TiBe2O4 (R-3, #148), neutral point defect V_O, under oxygen-rich conditions | r2SCAN | formation energy E_f: 6.94 eV
W2Ta3TiN6 (P3m1, #156), neutral point defect V_W (site 1 of 2), relative to the pure elements, supercell of 48 atoms | r²SCAN+rVV10 (remark: doubtful: it includes the strain energy of another functional's geometry) | formation energy E_f: -1.72 eV
YScRhPt (P4mm), neutral Sc-on-Y antisite, 32-atom cell, from the pure elements | PET-OMat-S (machine-learned potential) | formation energy E_f: -0.07 eV
In2Ni9Zr (R-3m, #166), neutral point defect V_In, under indium-rich conditions | r2SCAN | formation energy E_f: 1.74 eV
scandium oxysulfide (P63/mmc, #194), neutral point defect V_S, under sulfur-rich conditions | r2SCAN | formation energy E_f: 4.38 eV
Cu2AgI4 (P-42m, #111), neutral point defect V_I, relative to the pure elements, supercell of 28 atoms | PBEsol | formation energy E_f: 1.30 eV
Ge2Sb4STe7 (Cm, #8), neutral point defect V_Te (site 5 of 7), relative to the pure elements, supercell of 42 atoms | r2SCAN (remark: doubtful: it includes the strain energy of another functional's geometry) | formation energy E_f: 1.03 eV
Ta3Ti5C4 (Cm, #8), neutral point defect V_Ta (site 1 of 3), relative to the pure elements, supercell of 24 atoms | MACE-MPA-0 (machine-learned potential) | formation energy E_f: 3.91 eV
SnPd2Y (P63/mmc, #194), neutral point defect Sn_Y, relative to the pure elements, supercell of 32 atoms | MACE-MPA-0 (machine-learned potential) | formation energy E_f: 1.81 eV
Hf2AcN3 (Immm, #71), neutral point defect V_N, under nitrogen-rich conditions | r2SCAN | formation energy E_f: 4.11 eV
Zn2CuCa2P3 (P63/mmc, #194), neutral point defect V_Zn, under zinc-rich conditions | r2SCAN | formation energy E_f: 0.79 eV
Ca3YAu4 (Im-3m), neutral Au-on-Ca antisite, 32-atom cell, from the pure elements | r2SCAN | formation energy E_f: 1.20 eV
PtCo4Nb (F-43m, #216), neutral point defect V_Pt, relative to the pure elements, supercell of 24 atoms | SevenNet-0 (machine-learned potential) | formation energy E_f: 2.86 eV
Mo3TiS2Te6 (P3m1, #156), neutral point defect Mo_Te (site 4 of 6), relative to the pure elements, supercell of 36 atoms | PET-OMAD-S (machine-learned potential) (remark: doubtful: it includes the strain energy of another functional's geometry) | formation energy E_f: 4.05 eV
Nb3Ti4 (P21/m, #11), neutral point defect V_Ti (site 1 of 4), 28-atom host supercell, Nb-rich regime | PET-OMAD-S (machine-learned potential) | formation energy E_f: 1.75 eV
La3ScO6 (R-3), neutral Sc vacancy (site 2 of 2), 40-atom cell, from the pure elements | SevenNet-0 (machine-learned potential) | formation energy E_f: 12.92 eV
Cu6La2Ba4O13 (Fmmm, #69), neutral point defect V_Cu, 16m site (0, 0.25, 0.32), in the Cu-rich limit | r2SCAN | formation energy E_f: 1.81 eV
WSTe, neutral W vacancy (12-fold site) in a sheet, 36-atom cell, from the pure elements | MS0 (remark: doubtful: it includes the strain energy of another functional's geometry) | formation energy E_f: 3.97 eV
Mo3Ta3C4 (P4mm, #99), neutral point defect V_Ta (site 2 of 3), relative to the pure elements, supercell of 40 atoms | WC (remark: doubtful: it includes the strain energy of another functional's geometry) | formation energy E_f: 4.53 eV
GaSc6YN8 (Pmm2, #25), neutral point defect N_i, relative to the pure elements, supercell of 32 atoms | optPBE-vdW (remark: doubtful: it includes the strain energy of another functional's geometry) | formation energy E_f: 2.15 eV
Al8WHf3 (Cm, #8), neutral point defect Hf_Al (site 1 of 4), relative to the pure elements, supercell of 36 atoms | SOGGA (remark: doubtful: it includes the strain energy of another functional's geometry) | formation energy E_f: 1.07 eV
AuCsI2Cl (I4/mmm, #139), neutral point defect V_I, under iodine-rich conditions | r²SCAN+rVV10 | formation energy E_f: 1.14 eV
WTaGeSi3 (P4mm, #99), neutral point defect V_Si (next to 1 Ge, 4 Si, 1 Ta and 4 W), relative to the pure elements, supercell of 24 atoms | PET-OMAD-S (machine-learned potential) | formation energy E_f: 2.89 eV
pyrochlore V2Y2O7, neutral point defect v_Y, under yttrium-rich conditions | r²SCAN+U | formation energy E_f: 8.26 eV
Al2GaAs2Sb (P1, #1), neutral point defect Ga_As (site 2 of 4), relative to the pure elements, supercell of 48 atoms | LDA (remark: doubtful: it includes the strain energy of another functional's geometry) | formation energy E_f: 2.18 eV
CsBiSTe (R3m), neutral S vacancy, 28-atom cell, from the pure elements | vdW-DF2 | formation energy E_f: 2.44 eV
AgNi3La2Si4 (P-4m2, #115), neutral point defect V_Si (site 2 of 3), relative to the pure elements, supercell of 30 atoms | HSE06 (remark: doubtful: it includes the strain energy of another functional's geometry) | formation energy E_f: 2.48 eV
Ga3InBa2 (Fmmm, #69), neutral point defect V_In, relative to the pure elements, supercell of 24 atoms | PBEsol | formation energy E_f: 1.45 eV
PdTiSi (Pnma, #62), neutral point defect V_Pd, under palladium-rich conditions | r2SCAN | formation energy E_f: 2.61 eV
ZnPt3Ca2Si4 (P-4m2, #115), neutral point defect V_Si (site 3 of 3), relative to the pure elements, supercell of 40 atoms | PBEsol | formation energy E_f: 1.81 eV
Ge7Si5 (Pm, #6), neutral point defect V_Ge (site 1 of 7), 24-atom host supercell, Ge-rich regime | HSE06 (remark: doubtful: it includes the strain energy of another functional's geometry) | formation energy E_f: 3.32 eV
Ti3ZrC2Se2 (P3m1, #156), neutral point defect Se_Ti (site 1 of 3), relative to the pure elements, supercell of 32 atoms | PBEsol | formation energy E_f: 5.69 eV